First-principles data

formula  space group  theory  result
PdP₃  Im3̄  DFT (r2SCAN)  partial DOS of Pd 4d states at E_F per eV and Pd atom 0.55; partial DOS of P 3p states at E_F per eV and P atom 0.32
CaIrAl₄  Pmma  DFT (r2SCAN)  partial DOS of Ca 3d states at E_F per eV and Ca atom 0.20; partial DOS of Ir 5d states at E_F per eV and Ir atom 0.21; partial DOS of Al 3p states at E_F per eV and Al atom 0.22
CaMg₁₄Si  Amm2  DFT (r2SCAN)  partial DOS of Ca 3d states at E_F per eV and Ca atom 0.72; partial DOS of Si 3p states at E_F per eV and Si atom 0.50
YbCuAs₂  P4/nmm  DFT (r2SCAN)  partial DOS of Yb 5d states at E_F per eV and Yb atom 0.28; partial DOS of Yb 4f states at E_F per eV and Yb atom 1.63; partial DOS of Cu 3d states at E_F per eV and Cu atom 0.21; partial DOS of As 4s states at E_F per eV and As atom 0.027; partial DOS of As 4p states at E_F per eV and As atom 0.45
Sc11Co4Al9  Cmmm  DFT (r2SCAN)  partial DOS of Sc 3d states at E_F per eV and Sc atom 0.53; partial DOS of Co 3d states at E_F per eV and Co atom 0.46; partial DOS of Al 3p states at E_F per eV and Al atom 0.25
BaBi₄O₆Br₂  I4/mmm  r2SCAN+rVV10  partial DOS of Ba 5d states at E_F per eV and Ba atom 0.018; partial DOS of Bi 6s states at E_F per eV and Bi atom 0.002; partial DOS of Bi 6p states at E_F per eV and Bi atom 0.035; partial DOS of O 2p states at E_F per eV and O atom 0.18; partial DOS of Br 4p states at E_F per eV and Br atom 0.003
Sr₂Ag₂Sn  C2/c  DFT (r2SCAN)  partial DOS of Sr 4d states at E_F per eV and Sr atom 0.20; partial DOS of Ag 4d states at E_F per eV and Ag atom 0.014; partial DOS of Sn 5s states at E_F per eV and Sn atom 0.013; partial DOS of Sn 5p states at E_F per eV and Sn atom 0.12
Fe₄Rh₅Pd₂  C2/m  DFT (r2SCAN)  partial DOS of Fe 3d states at E_F per eV and Fe atom 0.53; partial DOS of Rh 4d states at E_F per eV and Rh atom 0.51; partial DOS of Pd 4d states at E_F per eV and Pd atom 0.47
La₂GeSi₃  Imm2  DFT (r2SCAN)  partial DOS of La 5d states at E_F per eV and La atom 0.50; partial DOS of La 4f states at E_F per eV and La atom 0.15; partial DOS of Ge 4s states at E_F per eV and Ge atom 0.12; partial DOS of Ge 4p states at E_F per eV and Ge atom 0.23; partial DOS of Si 3p states at E_F per eV and Si atom 0.22
La3Ni8Ga  R3m  DFT (r2SCAN)  partial DOS of La 5d states at E_F per eV and La atom 0.41; partial DOS of La 4f states at E_F per eV and La atom 0.054; partial DOS of Ni 3d states at E_F per eV and Ni atom 0.52; partial DOS of Ga 4s states at E_F per eV and Ga atom 0.036; partial DOS of Ga 4p states at E_F per eV and Ga atom 0.58
PdAg₅Zn₆  Immm  DFT (r2SCAN)  partial DOS of Pd 4d states at E_F per eV and Pd atom 0.16; partial DOS of Ag 4d states at E_F per eV and Ag atom 0.037; partial DOS of Zn 3d states at E_F per eV and Zn atom 0.005
Sc₄In₃Ga  P4/mmm  DFT (r2SCAN)  partial DOS of Sc 3d states at E_F per eV and Sc atom 0.82; partial DOS of In 5s states at E_F per eV and In atom 0.019; partial DOS of In 5p states at E_F per eV and In atom 0.19; partial DOS of Ga 4s states at E_F per eV and Ga atom 0.032; partial DOS of Ga 4p states at E_F per eV and Ga atom 0.18
Y₃Mg₃CuAgGa  P6̄  DFT (r2SCAN)  partial DOS of Y 4d states at E_F per eV and Y atom 1.25; partial DOS of Cu 3d states at E_F per eV and Cu atom 0.081; partial DOS of Ag 4d states at E_F per eV and Ag atom 0.051; partial DOS of Ga 4s states at E_F per eV and Ga atom 0.036; partial DOS of Ga 4p states at E_F per eV and Ga atom 0.38
Fe₃Zn₄  I4/mmm  DFT (r2SCAN)  partial DOS of Fe 3d states at E_F per eV and Fe atom 0.43; partial DOS of Zn 3d states at E_F per eV and Zn atom 0.007
YMgAu₂Ga₂  P3̄m1  DFT (r2SCAN)  partial DOS of Y 4d states at E_F per eV and Y atom 0.90; partial DOS of Au 5d states at E_F per eV and Au atom 0.11; partial DOS of Ga 4s states at E_F per eV and Ga atom 0.023; partial DOS of Ga 4p states at E_F per eV and Ga atom 0.59
Ni₆CuGa₃  P2₁/m  DFT (r2SCAN)  partial DOS of Ni 3d states at E_F per eV and Ni atom 0.64; partial DOS of Cu 3d states at E_F per eV and Cu atom 0.15; partial DOS of Ga 4s states at E_F per eV and Ga atom 0.044; partial DOS of Ga 4p states at E_F per eV and Ga atom 0.21